DFT results

| compound | space group | method | result |
|---|---|---|---|
| Mg3TiPt4 | Pmma | r2SCAN meta-GGA | ρλ figure of merit along the worst transport axis 24.8 ×10⁻¹⁶ Ω m² |
| MgPd15Cu4 | P4/mmm | r2SCAN meta-GGA | ρλ figure of merit along the worst transport axis 9.03 ×10⁻¹⁶ Ω m² |
| Sr2Ni2ZrS5 | C2/m | r2SCAN meta-GGA | ρλ figure of merit along the worst transport axis 665 ×10⁻¹⁶ Ω m² |
| SnAuAg6 | P-6m2 | r2SCAN meta-GGA | ρλ figure of merit along the worst transport axis 17.4 ×10⁻¹⁶ Ω m² |
| CuZrGeSb | P4/nmm | r2SCAN meta-GGA | ρλ figure of merit along the worst transport axis 109 ×10⁻¹⁶ Ω m² |
| CrMoP2 | Imm2 | r2SCAN meta-GGA | ρλ figure of merit along the worst transport axis 155 ×10⁻¹⁶ Ω m² |
| Y5Sc4Ga4 | I4/m | r2SCAN meta-GGA | ρλ figure of merit along the worst transport axis 43.8 ×10⁻¹⁶ Ω m²; transport spin polarization P_t -4 % |
| La3Si4 | Immm | r2SCAN meta-GGA | ρλ figure of merit along the worst transport axis 38.1 ×10⁻¹⁶ Ω m²; transport spin polarization P_t 4 % |
| Au6In5 | Cmmm | r2SCAN meta-GGA | ρλ figure of merit along the worst transport axis 17.6 ×10⁻¹⁶ Ω m² |
| GaPd2Sc3 | P4/mmm | r2SCAN meta-GGA | ρλ figure of merit along the worst transport axis 15.6 ×10⁻¹⁶ Ω m² |
| PtPdLaSb2 | P4/nmm | r2SCAN meta-GGA | ρλ figure of merit along the worst transport axis 61.4 ×10⁻¹⁶ Ω m² |
| La4Ca2Sb3N2 | I4/mmm | r2SCAN+rVV10 | ρλ figure of merit along the worst transport axis 711 ×10⁻¹⁶ Ω m² |
| Li2ScIrO6 | P21/c | r2SCAN meta-GGA | ρλ figure of merit along the worst transport axis 140 ×10⁻¹⁶ Ω m² |
| Al4Au3Ba | P4/mmm | r2SCAN meta-GGA | ρλ figure of merit along the worst transport axis 28.0 ×10⁻¹⁶ Ω m² |
| Rh4HfSc3 | R-3m | r2SCAN meta-GGA | ρλ figure of merit along the worst transport axis 11.1 ×10⁻¹⁶ Ω m² |
| Sc5Pd2As | I4/mcm | r2SCAN meta-GGA | ρλ figure of merit along the worst transport axis 30.1 ×10⁻¹⁶ Ω m² |
| MgRuO4 | P21/c | r2SCAN meta-GGA | ρλ figure of merit along the worst transport axis 236 ×10⁻¹⁶ Ω m² |
| AlNi6Mn | P4/mmm | r2SCAN meta-GGA | ρλ figure of merit along the worst transport axis 10.1 ×10⁻¹⁶ Ω m²; transport spin polarization P_t 55 % |
| Mn4YB4 | P2/c | r2SCAN meta-GGA | ρλ figure of merit along the worst transport axis 56.3 ×10⁻¹⁶ Ω m² |
| Ga3Mn4V | P4/mmm | r2SCAN meta-GGA | ρλ figure of merit along the worst transport axis 42.2 ×10⁻¹⁶ Ω m²; transport spin polarization P_t 80 % |
| PtRh3La2As4 | P-4m2 | r2SCAN meta-GGA | ρλ figure of merit along the worst transport axis 44.3 ×10⁻¹⁶ Ω m² |
| Sn4IrNi3Sr2 | P-4m2 | r2SCAN meta-GGA | ρλ figure of merit along the worst transport axis 37.2 ×10⁻¹⁶ Ω m²; transport spin polarization P_t 10 % |
| MnVB4 | P6/mmm | r2SCAN meta-GGA | ρλ figure of merit along the worst transport axis 12.2 ×10⁻¹⁶ Ω m²; transport spin polarization P_t -41 % |
| Sc4AsTe2Se | P2/m | r2SCAN meta-GGA | ρλ figure of merit along the worst transport axis 41.0 ×10⁻¹⁶ Ω m² |